First-principles data

NiTe, sheet, two layers, turned 180°, Te over a deeper Te
functional: rVV10
mean density of states in a window of roughly ±0.2 eV centred on E$_F$: 0.869 states/eV per atom
bilayer binding energy: 0.696 J m-2

tetragonal Nb$_8$V (I4/mmm)
functional: DFT (PBEsol)
mean density of states in a window of roughly ±0.2 eV centred on E$_F$: 1.484 states/eV per atom
Voigt–Reuss–Hill shear modulus: 30.06 GPa
Young's modulus E in the Hill approximation: 85.46 GPa
c$_{11}$: 262.6 GPa
c$_{12}$: 142.2 GPa
c$_{13}$: 139.9 GPa

monoclinic Co$_2$Al$_5$ (C2/m)
functional: rMS-RPBEl
mean density of states in a window of roughly ±0.2 eV centred on E$_F$: 0.347 states/eV per atom

MnPt5 (Cmmm)
functional: DFT (PBEsol)
mean density of states in a window of roughly ±0.2 eV centred on E$_F$: 1.056 states/eV per atom
degree of spin polarisation around E$_F$: 22.37 %
Voigt–Reuss–Hill shear modulus: 91.61 GPa
Young's modulus E in the Hill approximation: 245.6 GPa
max. atomic spin moment m$_s$: 3.727 μB
ν$_H$: 0.341

Zr2CS MAX phase (P63/mmc)
functional: r2SCAN meta-GGA
mean density of states in a window of roughly ±0.2 eV centred on E$_F$: 0.212 states/eV per atom

hexagonal TmNiGe (P6$_3$/mmc), lattice fixed to that of TmAuGe
functional: DFT (PBEsol)
mean density of states in a window of roughly ±0.2 eV centred on E$_F$: 3.367 states/eV per atom
degree of spin polarisation around E$_F$: -80.11 %
max. atomic spin moment m$_s$: 1.397 μB

tetragonal Sc$_3$HfZn$_4$ (P4/mmm)
functional: DFT (PBEsol)
mean density of states in a window of roughly ±0.2 eV centred on E$_F$: 0.900 states/eV per atom
Voigt–Reuss–Hill shear modulus: 47.73 GPa
Young's modulus E in the Hill approximation: 122.2 GPa
c$_{11}$: 122.9 GPa
c$_{12}$: 78.52 GPa
c$_{13}$: 76.79 GPa

orthorhombic Nb$_5$Cr (Cmmm)
functional: WC
mean density of states in a window of roughly ±0.2 eV centred on E$_F$: 1.287 states/eV per atom

hexagonal W$_2$Ir$_3$Pt$_3$ (P$\bar{6}$m2)
functional: DFT (PBEsol)
mean density of states in a window of roughly ±0.2 eV centred on E$_F$: 0.938 states/eV per atom

rhombohedral La$_2$NiSn (R3m)
functional: r2SCAN meta-GGA
mean density of states in a window of roughly ±0.2 eV centred on E$_F$: 0.518 states/eV per atom
average Fermi velocity: 3.430 10⁵ m/s

Ag3Cu5 (P2/m), +3% biaxial strain in the (001) plane
functional: DFT-LDA
remark: doubtful: the k-mesh, or the interpolation on it, may be too coarse
mean density of states in a window of roughly ±0.2 eV centred on E$_F$: 0.301 states/eV per atom

orthorhombic Fe$_2$Pd$_3$Ni$_3$ (Pmmm)
functional: HSE06 hybrid DFT
mean density of states in a window of roughly ±0.2 eV centred on E$_F$: 0.244 states/eV per atom
degree of spin polarisation around E$_F$: -22.99 %
max. atomic spin moment m$_s$: 3.656 μB